Computed values

| formula | space group | system | functional | remark | result |
|---|---|---|---|---|---|
| HgCdTeSe | No. 160 | vanadium-for-Cd substitution | HSE | - | ε(+1/0) − E_v 0.25 eV; E_c − ε(+1/0) 0.15 eV |
| LaPtGaN | No. 129 | under uniaxial strain of -1.2% in the [100] direction | MN12-L | - | computed E_g 0.00 eV |
| Sb2Te2Se | No. 71 | - | GGA-PBEsol | - | lowest zone-center optical phonon frequency (negative if imaginary) 20.38 cm-1 |
| (100) Ti2Ni2Ir2ZnAl surface | No. 115 | TiNiIrZn-terminated, with TiNiIrAl beneath | r²SCAN | - | vacuum work function 4.39 eV |
| Fe3Ni6Ga | P21/m | - | r²SCAN | - | formation energy per atom -0.15 eV per atom |
| Bi3GaSe6 | Cmc21 | - | r2SCAN with spin–orbit coupling | - | energy separation of the spin-split valence bands 0.00 meV; k-linear spin-splitting coefficient of the valence band 0.10 eV Å; CB spin splitting 610 meV |
| Mo2CuGa5 | No. 65 | - | r²SCAN | - | plasma energy 1.89 eV; Fermi velocity v_F (rms) 4.65 ×10⁵ m/s; resistivity–mean free path product (ρλ) 65.2 ×10⁻¹⁶ Ω m²; smallest intraband plasma frequency 1.74 eV; maximum plasma frequency 2.09 eV; figure of merit ρλ along the optimal transport axis 60.5 ×10⁻¹⁶ Ω m² |
| HgNF | No. 14 | - | r2SCAN+rVV10 | - | formation energy per atom -0.83 eV per atom |
| Ba3Mg2Cu2P4 | No. 164 | hole carriers | r2SCAN with spin–orbit coupling | The undoped crystal's own electrons and holes change the coefficient by 10 μV/K or more up to 10¹⁸ per cm³ at 300 K, up to 10¹⁹ at 600 K and up to 10²⁰ at 900 K, and the second set's often at heavier doping and lower temperature too. Those values hang on the gap, and on giving electrons and holes the same relaxation time. r2SCAN usually makes a gap too narrow. HSE06 gives these bands a gap of 0.72 eV | maximum PF/τ at 900 K with a Seebeck coefficient of at least 100 μV/K in magnitude 22 ×10¹⁰ W/(m K² s) |
| CuFeRh4Se8 | No. 216 | - | r²SCAN | With all its spins parallel, the crystal lies 88 meV per spin above this order in r2SCAN, which is far more than in the model. So its spins don't follow the model, and none of these values can be relied on | average spin moment per Fe atom including induced moments 4.64 μ_B |
| As_Si at the rough SiO2/Si(001) interface | - | 1.69×10¹⁴ cm⁻² | HSE | another sort of site lies lower; a nearly equal site gives another shift; energies inside the oxide are probably several eV too high; an idealized interface; this method failed its lab check | substitutional impurity energy in the bulk of the silicon, referenced to the principal interfacial site 0.00 eV; ΔE (substituting for Si in Si atomic layer 3, relative to the main interface site) 0.00 eV; energy change on moving the impurity from the main interface site to a substitutional site in the second atomic layer of Si 0.02 eV; relative defect energy of X_O in the interface, referred to the main interface site -0.26 eV; E_rel (Si site, SiO2 interior, main interface site = 0) 6.38 eV |
| Na3Co(CO3)(PO4) | P21 | - | r2SCAN+U | - | band gap pressure coefficient -5.2 meV/GPa; computed derivative of the band gap with respect to ln V 0.36 eV; computed direct band gap deformation potential ∂E_g,dir/∂ln V 0.35 eV; log-log slope of magnetic moment versus volume 0.02; bulk modulus (K) 68.9 GPa |
| K3Zn(NO3)Cl4 | No. 62 | - | r²SCAN | - | electric field gradient (EFG) V_zz at zinc nuclei 0.98 ×10²¹ V/m²; Zn quadrupolar asymmetry parameter η_Q 0.09; magnitude of the Zn quadrupole coupling constant 2.90 MHz; position of the highest-frequency peak in the zinc NQR spectrum 0.869 MHz; electric field gradient (EFG) V_zz at nitrogen nuclei -0.12 ×10²¹ V/m²; N quadrupolar asymmetry parameter η_Q 0.17 |
| (001) MgZnGaS3Cl surface | No. 11 | - | r²SCAN | - | E_vac − E_VBM 6.97 eV |
| ZnMnSnO4 | P4122 | - | r2SCAN+U and HSE06 | signs depend on the cell's orientation | e14 coefficient 0.09 C m⁻² |
| K5Y2Si4O13F | No. 11 | K vacancy, 2e (0.3, 0.25, 0.49) | r2SCAN with HSE06 band edges | further charges may be stable | zero-phonon line for electron capture in charge state 0 4.78 eV; reorganization energy for electron capture by the q = 0 defect 1.30 eV; average phonon energy ⟨ħω⟩ for electron trapping at a defect of charge 0 67 meV; lower limit on the Huang–Rhys factor for electron capture by a center of charge 0 19.5; classical electron capture barrier ΔE_b (initial charge 0) 2.34 eV; peak emission energy E_em for electron capture at charge 0 (if radiative) 3.48 eV |